DFT results

TiTaZn in No. 107 was studied in r2SCAN meta-GGA (remark: the magnetic order is undecided), where its magnetic moment equals 0.00 μB per formula unit.
Ir$_3$InGa$_2$ in No. 164 was studied in r2SCAN meta-GGA, where its magnetic moment equals 0.00 μB per formula unit.